Formula, Space group, Functional, Cell volume per atom [Å³/atom]
LaAlCrS4, I4/mcm, r²SCAN+rVV10, 23.1